First-principles data

Within PBEsol, Cs₃SO₄F (No. 140) is found to have a conventional cell volume of 745.6 Å³ and a number of formula units Z of 4.